Calculated properties

compound	symmetry	functional	result
Ti5Te4(100) [I4/m]/Cu2O(110) [Pn-3m]	-	r2SCAN+rVV10	shortest nearest-neighbour distance across the interface 2.00 Å; interface dipole barrier -0.184 eV
Ac2PH2Br	#164	r2SCAN shifted to the HSE06 gap	ordinary refractive index at 589 nm 2.84; refractive index for 589 nm light polarised parallel to the c-axis 2.75